{"formula": "Ta-Ga-Al compound Ta2GaAl", "sg": "C2, No. 5", "xc": "GGA-PBEsol", "calculated electronic band gap [eV]": 0.00}
{"formula": "Bi2In2S5O", "sg": "P1, No. 1", "xc": "GGA-PBEsol", "formation energy from the elements [eV per atom]": -0.58}